formula  space group  functional  result  measured
NiPtCuGa  Pmmm  r2SCAN meta-GGA  electron–phonon mass-enhancement parameter λ 0.16; proportion of the total e-ph coupling strength λ carried by the three lowest-lying branches 45 %; SC transition temperature (Tc) 0.00 K; anisotropic Tc 0.00 K; electronic specific heat coefficient γ including electron-phonon enhancement 3.0 mJ/(K² mol of formula units); Fermi-level density of states g(EF) summed over spin 0.28 per eV per atom  -
CaLa4Te5  I4/mmm  r2SCAN meta-GGA  electron–phonon mass-enhancement parameter λ 0.43; proportion of the total e-ph coupling strength λ carried by the three lowest-lying branches 21 %; SC transition temperature (Tc) 0.28 K; anisotropic Tc 0.34 K; critical temperature Tc estimated with McMillan's equation 0.32 K; Tc (Allen-Dynes) 0.33 K  -
BaCu2As2  I4/mmm  r2SCAN meta-GGA  electron–phonon mass-enhancement parameter λ 1.19; proportion of the total e-ph coupling strength λ carried by the three lowest-lying branches 63 %; SC transition temperature (Tc) 5.6 K; anisotropic Tc 6.4 K; critical temperature Tc estimated with McMillan's equation 5.7 K; Tc (Allen-Dynes) 6.2 K  -
ThRh2  P63/mmc  r2SCAN meta-GGA  electron–phonon mass-enhancement parameter λ 0.26; proportion of the total e-ph coupling strength λ carried by the three lowest-lying branches 34 %; SC transition temperature (Tc) 0.00 K; anisotropic Tc 0.00 K; electronic specific heat coefficient γ including electron-phonon enhancement 2.2 mJ/(K² mol of formula units); Fermi-level density of states g(EF) summed over spin 0.25 per eV per atom  -
Pd7P3  R-3  DFT (PBEsol)  electron–phonon mass-enhancement parameter λ 0.51; proportion of the total e-ph coupling strength λ carried by the three lowest-lying branches 26 %; SC transition temperature (Tc) 0.75 K; anisotropic Tc 0.79 K; critical temperature Tc estimated with McMillan's equation 0.91 K; Tc (Allen-Dynes) 0.93 K  superconducting temperature 0.7 K (α, rhombohedral)
Ti2ZnGa3  Cmmm  r2SCAN meta-GGA  electron–phonon mass-enhancement parameter λ 0.25; proportion of the total e-ph coupling strength λ carried by the three lowest-lying branches 16 %; SC transition temperature (Tc) 0.00 K; anisotropic Tc 0.00 K; electronic specific heat coefficient γ including electron-phonon enhancement 7.5 mJ/(K² mol of formula units); Fermi-level density of states g(EF) summed over spin 0.42 per eV per atom  -
CaSn3  Pm-3m  PBEsol+SOC  electron–phonon mass-enhancement parameter λ 0.43; proportion of the total e-ph coupling strength λ carried by the three lowest-lying branches 32 %; SC transition temperature (Tc) 0.27 K; anisotropic Tc 0.27 K; critical temperature Tc estimated with McMillan's equation 0.32 K; Tc (Allen-Dynes) 0.32 K  -
Pt2Sn3  P63/mmc  r2SCAN meta-GGA  electron–phonon mass-enhancement parameter λ 0.42; proportion of the total e-ph coupling strength λ carried by the three lowest-lying branches 34 %; SC transition temperature (Tc) 0.21 K; anisotropic Tc 0.23 K; critical temperature Tc estimated with McMillan's equation 0.25 K; Tc (Allen-Dynes) 0.25 K  -
LaPt2Zn2  I4/mmm  r2SCAN meta-GGA  electron–phonon mass-enhancement parameter λ 0.49; proportion of the total e-ph coupling strength λ carried by the three lowest-lying branches 57 %; SC transition temperature (Tc) 0.40 K; anisotropic Tc 0.43 K; critical temperature Tc estimated with McMillan's equation 0.50 K; Tc (Allen-Dynes) 0.51 K  -